Computed values

Task: estimate the DFT (PBEsol) result for K3F2Cl (Immm).
Answer: cell volume 282.0 Å³, number of formula units Z 2 and volume per atom 23.50 Å³